Computed values

[r2SCAN meta-GGA] Cu3AlGa2Te6 in Cm, Cm order with 53% unlike pairs: density ρ = 5.665 g/cc, mean nearest-neighbour distance = 2.580 Å
[GW (G0W0 from PBE)] hexagonal AgO2Y in P6_3/mmc, No. 194: calculated minimum vertical band gap = 4.287 eV
[r2SCAN meta-GGA] tetragonal Al7Eu2Zn in P4mm, No. 99: Eu 5d PDOS at EF (states/eV/Eu atom) = 0.25, Eu 4f PDOS at EF (states/eV/Eu atom) = 0.28, Zn 3d PDOS at EF (states/eV/Zn atom) = 0.006, Al 3p PDOS at EF (states/eV/Al atom) = 0.15
[r²SCAN with HSE06 band edges] orthorhombic CuLuS3Sr in Cmcm, No. 63, Sr vacancy, growth conditions giving the lowest defect formation energy (remark: further charges may be stable): formation energy in the +2 charge state with the Fermi level at the valence band maximum = 2.56 eV, formation energy in the -1 charge state with the Fermi level at the valence band maximum = 1.92 eV, formation energy in the -2 charge state with the Fermi level at the valence band maximum = 2.36 eV
[r2SCAN meta-GGA] monoclinic Co2Ge4La3 in C2/m, No. 12: La 5d PDOS at EF (states/eV/La atom) = 0.64, La 4f PDOS at EF (states/eV/La atom) = 0.058, Co 3d PDOS at EF (states/eV/Co atom) = 0.90, Ge 4s PDOS at EF (states/eV/Ge atom) = 0.016, Ge 4p PDOS at EF (states/eV/Ge atom) = 0.20
[optB86b-vdW] monoclinic PbPdS4 in C2/m, No. 12, fixed PdSnS4 cell (remark: doubtful: the gap is so narrow that the bands may be crossed or inverted): calculated energy band gap = 0.1 eV
[rVV10] chloranil (C6Cl4O2), -0.75% biaxial strain parallel to (001) (remark: doubtful): electron effective mass m* = 3.41 mₑ
[r2SCAN meta-GGA] tetragonal AlGd3O in P4/mbm, No. 127, temperature: 300 (remark: without scattering by electrons or spins; metallic, and in good metals electrons carry most of the heat; the lattice part leaves out scattering by electrons, so may be too high): max. principal κL (300 K, BTE, r2SCAN) = 4.68 W/(m K), average lattice thermal conductivity κL at 300 K without isotope scattering (Boltzmann transport equation, r2SCAN) = 4.20 W/(m K), a-axis lattice thermal conductivity at 300 K (r2SCAN, phonon BTE) = 4.68 W/(m K), lattice contribution to the thermal conductivity along b at 300 K (Boltzmann transport, r2SCAN meta-GGA) = 4.68 W/(m K), c-axis lattice thermal conductivity at 300 K from the Boltzmann transport equation with r2SCAN = 3.11 W/(m K)
[r²SCAN+U] MgNiGe2O6 in C2/c: distance to the convex hull = 54 meV per atom, density ρ = 4.60 g/cc
[OFR2] rhombohedral CuGePSe in R3m, No. 160: N(E) within ~0.2 eV of EF = 0.160 states/eV per atom, ⟨vF⟩ = 3.934 10⁵ m/s
[r2SCAN meta-GGA] orthorhombic AlSbTeZn in Pmm2, No. 25: net magnetic moment μ = 0.0 μB/atom
[PBEsol+DMFT] Ni2As in Fm-3m, Pt substituting for Ni, 1 in 16: long-time d-shell moment in the paramagnet (maximum over sites) = 0.123 μB, largest instantaneous d-shell magnetic moment = 1.004 μB
[r2SCAN meta-GGA] rhombohedral Li6O6U in R-3m, No. 166: B/G ratio = 2.00, longitudinal speed of sound = 5.78 km/s, shear-wave speed cs = 3.17 km/s, average elastic wave velocity vm = 3.53 km/s, Debye temperature = 467 K, minimum lattice thermal conductivity = 1.3 W/(m K)
[r2SCAN meta-GGA] rhombohedral In3IrNa3O8 in R-3m, No. 166: m* of holes parallel to the (001) plane = 3.2 mₑ, hole effective mass along the c axis = 34 mₑ
[r2SCAN meta-GGA] trigonal BaMgO8Si2Sr2 in P-3m1, No. 164, (01-11) face (remark: about 2.3 eV more on a face of like energy): semilocal electron affinity χ = E_vac − EC = -1.60 eV, surface ionisation energy I at the semilocal level = 4.16 eV
[r²SCAN+D4] tetragonal ordered Sr0.5Ca0.5O in P4/mmm, No. 123: maximum zone-centre phonon frequency ω_max of the modelled cell = 389.2 1/cm, enthalpy of mixing ΔH_mix from the Fm-3m end members SrO and CaO = 55.35 meV per atom
[PET-OMAD-S (machine-learned potential)] orthorhombic O8Si3Ti in Pmmm, No. 47: cell volume per atom = 9 Å^3/atom
[HSE06+SOC] Heusler Ru2TiSn in Fm-3m: S_undoped(600 K) with DOS scattering = 543 uV/K, S_undoped(900 K) with DOS scattering = 358 uV/K
[r2SCAN meta-GGA] Ca6AgAuAl4 in I4/mmm, on the lattice of Ca6AgAuIn4: N(E) within ~0.4 eV of EF = 0.524 states/eV per atom
[r2SCAN meta-GGA] 3R-NbS2 in R3m: a-axis plasma energy ħω_p = 3.49 eV, b-axis plasma frequency = 3.49 eV, ωp,c = 0.56 eV, average in-plane plasma frequency (r2SCAN) = 3.49 eV
[r²SCAN+U+rVV10] orthorhombic CoCu2O5Sb in Cmmm, No. 65: max. atomic moment = 1.60 μB, spontaneous magnetization = 0.00 T, magnitude of the spin polarisation P at the Fermi energy = 0.00 %, energy by which FM order is favored over the best competing order = -21 meV per magnetic atom
[r2SCAN meta-GGA] trigonal Ga5La3O14Pt in P321, No. 150 (remark: signs depend on the cell's orientation): second-order non-linear optical coefficient d11 = -2.81 pm/V
[Stillinger-Weber (force field)] rhombohedral Cd7S5Te2 in R3m, No. 160: G_VRH = 31.70 GPa, E_Hill = 79.76 GPa, elastic constant C11 = 97.85 GPa, elastic constant C12 = 33.62 GPa, elastic constant C13 = 31.46 GPa, elastic constant C33 = 105.6 GPa
[r2SCAN meta-GGA] amorphous In17Se74Sn9 (remark: a learned potential made the glass): zero-frequency dielectric constant = 16.525